Computed values

Ba2SrHfTi2O9 (space group No. 65); r2SCAN meta-GGA; unit cell volume: 393.0 Å³; number of atoms in the cell: 30
K2MoF6 (space group P-3m1); r²SCAN+U; unit cell volume: 135.6 Å³; number of formula units Z: 1; volume per atom: 15.07 Å³
zirconium(IV) sulfide (ZrS2) (space group No. 187); r²SCAN+D3(BJ); unit cell volume (Z = 3): 209.0 Å³; volume per atom: 23.22 Å³
beta-Ga2O3 (space group C2/m); WC; unit cell volume (20 atoms): 214.0 Å³